tetragonal K$_{4}$NiO$_{4}$ (I$\bar{4}$2m) by r2SCAN (remark: the magnetic order is undecided) → total magnetic moment 0.00 μB/formula unit
trigonal Ti$_{2}$SnO$_{6}$ (P$\bar{3}$1m) by HSE06 → total magnetic moment 0.00 μB/formula unit